Simulation summary

At the r2SCAN level, Ba2PaVO6 in Fm-3m shows an electron density of states mass of 3.3 m_e, an effective density of conduction states at 300 K of 1.5e+20 per cm³, a distance to the next conduction band of its spin of 0.85 eV, a hole mass of 43 m_e, a hole density of states mass of 32 m_e and an effective density of valence states at 300 K of 4.6e+21 per cm³.

At the r2SCAN+rVV10 level, KLiPtBr6 in P312 shows an electron density of states mass of 6.8 m_e, an effective density of conduction states at 300 K of 4.5e+20 per cm³, a distance to the next conduction band of 0.09 eV, a hole mass of 3.5 m_e, a hole density of states mass of 5.8 m_e and an effective density of valence states at 300 K of 3.5e+20 per cm³.

According to r2SCAN+rVV10, C20H10ClFN2O in P-1 has an electron density of states mass of 7.4 m_e, an effective density of conduction states at 300 K of 5.1e+20 per cm³, a distance to the next conduction band of 0.14 eV, a hole mass of 9.0 m_e, a hole density of states mass of 6.1 m_e and an effective density of valence states at 300 K of 3.8e+20 per cm³.

At the r2SCAN level, K2Mg3SiP4 in C222 shows an electron density of states mass of 1.2 m_e, an effective density of conduction states at 300 K of 3.2e+19 per cm³, a distance to the next conduction band of 1.07 eV, a hole mass of 0.88 m_e, a hole density of states mass of 1.0 m_e and an effective density of valence states at 300 K of 2.5e+19 per cm³.

According to r2SCAN+rVV10, C18H16N2S2 in P2_1/c has an electron density of states mass of 5.7 m_e, an effective density of conduction states at 300 K of 3.4e+20 per cm³, a distance to the next conduction band of 0.00 eV, a hole mass of 6.3 m_e, a hole density of states mass of 6.8 m_e and an effective density of valence states at 300 K of 4.4e+20 per cm³.

At the r2SCAN level, terbium oxytelluride in I4/mmm shows an electron density of states mass of 4.3 m_e, an effective density of conduction states at 300 K of 2.2e+20 per cm³, a distance to the next conduction band of 1.41 eV, a hole mass of 0.47 m_e, a hole density of states mass of 2.8 m_e and an effective density of valence states at 300 K of 1.1e+20 per cm³.

At the r2SCAN level, Na3MnCr3S8 in R-3m shows an electron density of states mass of 0.81 m_e, an effective density of conduction states at 300 K of 1.8e+19 per cm³, a distance to the next conduction band of its spin of 0.72 eV, a distance to the conduction bottom of the other spin of 0.81 eV, a hole mass of 5.8 m_e and a hole density of states mass of 7.8 m_e.

At the r2SCAN level, ordered Rb1.5K0.5MoO4 in P-3m1 shows an electron density of states mass of 7.6 m_e, an effective density of conduction states at 300 K of 5.2e+20 per cm³, a distance to the next conduction band of 0.00 eV, a hole mass of 10 m_e, a hole density of states mass of 21 m_e and an effective density of valence states at 300 K of 2.5e+21 per cm³.